GGA-PBE gives PdBaSi (space group P213) a cell volume per atom of 25.4 Å^3/atom.

r2SCAN+rVV10 gives Zn4KSb3 (space group P4/mmm) an E_form of -0.19 eV per atom.